SnGe₂SiO₈ in Immm, #71 / r2SCAN meta-GGA / unit cell volume 231.2 Å³ / number of formula units Z 2 / volume per atom 9.635 Å³
WNb₂B₂ in P4/mbm, #127 / r2SCAN meta-GGA / unit cell volume 122.6 Å³ / number of formula units Z 2
Al₃In₃N₂As₄ in P3m1, #156 / DFT (PBEsol) / unit cell volume (12 atoms) 249.5 Å³
VBi₂SbO₈ in I4̄, #82 / DFT-LDA / unit cell volume 306.4 Å³ / number of atoms in the cell 24
AlSc₃N₄ in Imm2, #44 / DFT-LDA / unit cell volume 192.9 Å³ / number of formula units Z 2
MoWTi₂C₄ in P6₃mc, #186 / r2SCAN meta-GGA / unit cell volume 162.6 Å³ / number of atoms in the cell 16
Pt₈TaZr in Cmmm, #65 / EAM (force field) / unit cell volume (20 atoms) 323.9 Å³ / volume per atom 16.20 Å³
In₂Ag₂SO₃ in Pm, #6 / DFT (PBEsol) / unit cell volume 124.7 Å³ / number of atoms in the cell 8 / volume per atom 15.59 Å³
GaIn₂Y₃La₃Ge₃ in C2, #5 / r2SCAN meta-GGA / unit cell volume (24 atoms) 649.2 Å³
wolframite-type InVO4 in P2/c / r2SCAN meta-GGA / unit cell volume (12 atoms) 131.8 Å³ / volume per atom 10.98 Å³
L12 Fe₃Ge / DFT (PBE) / unit cell volume 48.12 Å³ / number of formula units Z 1 / volume per atom 12.03 Å³
PbGe₇ in P3m1, #156 / optB86b-vdW / unit cell volume 208.2 Å³ / number of formula units Z 1 / volume per atom 26.02 Å³